Calculated properties

Q: What does r²SCAN+rVV10 give for CaSbS2F in P4/nmm, tetragonal?
A: The cell volume is 202.1 Å³ and the number of atoms in the cell is 10.

Task: estimate the r²SCAN+U result for Fe19Si12O48 in P-1, triclinic.
Answer: cell volume (79 atoms) 870.6 Å³

Task: estimate the DFT (PBEsol) result for ScPd4PtH4 in Cmmm, orthorhombic.
Answer: cell volume 202.6 Å³ and number of formula units Z 2

Q: What does DFT (PBEsol) give for ThCo2B2 in I4/mmm?
A: The cell volume is 122.7 Å³, the number of atoms in the cell is 10 and the volume per atom is 12.27 Å³.

Q: What does DFT (PBEsol) give for PbZnGeSe4 in I-4, tetragonal?
A: The cell volume is 403.9 Å³ and the number of atoms in the cell is 14.

Task: estimate the PET-OMat-S+D3(BJ) (machine-learned potential) result for diphosphorus trisulfide (P2S3) in P2_1/c, monoclinic.
Answer: cell volume (20 atoms) 433.2 Å³

Task: estimate the PET-OMat-S (machine-learned potential) result for TaTiN2 in Imm2, orthorhombic.
Answer: cell volume 82.83 Å³, number of formula units Z 2 and volume per atom 10.35 Å³

Q: What does PBE+D3(BJ) give for SnPtSe4 in P2/m?
A: The cell volume (6 atoms) is 134.4 Å³.